First-principles data

Compound & Space group & System & Theory & Magnetic moment [μB per atom] \\
\hline
Ba2LaAg2 & C2/m & - & r²SCAN & 0.00 \\
Mn2Pd3Ge & P-3m1 & at 6 GPa & r²SCAN+rVV10 & 1.48 \\
VSnSe3Te & C2/m & lattice fixed to that of VPtSe3Te & GGA-PBEsol & 0.14 \\
BaSr6Bi3Fe3O16 & I4mm & - & r²SCAN+U & 0.00 \\
K5EuTaP4 & Cc & - & r²SCAN+rVV10 & 0.64 \\
SrY3In2 & Pmc2_1 & - & r²SCAN & 0.00 \\
CoPt3Ni2 & C2/m & - & optB86b-vdW & 0.69 \\
Mo3Mn8Ru & P3m1 & - & r²SCAN & 0.00 \\